With DFT-r2SCAN, we obtain for intermetallic Y3MgRu2 (P4/mmm, No. 123) (remark: with most of the surface rearranged) an equilibrium crystal shape (ECS) elongation of 1, a flatness of the equilibrium crystal habit of 1.53, a proportion of the equilibrium particle surface occupied by the dominant facet type of 53 %, an area-weighted mean surface energy from the Wulff construction of 1.067 J/m2, a formation energy of a 5 nm nanoparticle of -0.096 eV per atom and a sphericity (Wulff construction) of 0.87.

With DFT-r2SCAN, we obtain for Ni3O8 (R-3, No. 148) an equilibrium crystal shape (ECS) elongation of 1, a flatness of the equilibrium crystal habit of 1.16, an area-weighted mean surface energy from the Wulff construction of 0.834 J/m2 and a formation energy of a 5 nm nanoparticle of -0.487 eV per atom.